First-principles data

Crystal  Space group  Functional  Result
Ca5ScAg6  Cmmm  r2SCAN  average net Bader charge per Ca atom 1.33 e; average net Bader charge per Sc atom 1.49 e; average net Bader charge per Ag atom -1.36 e
monoclinic Sc3CSF  P21/m, no. 11  r2SCAN  average net Bader charge per Sc atom 1.52 e; average net Bader charge per C atom -2.23 e; average net Bader charge per S atom -1.50 e; average net Bader charge per F atom -0.83 e